Simulation summary

CaCo2CP (Cmcm, #63); r2SCAN meta-GGA; modulus of elasticity in shear 95.2 GPa; modulus of elasticity 238 GPa; Poisson's ratio (μ) 0.25; density 5.35 g cm⁻³; incompressibility K 157 GPa; universal anisotropy 0.25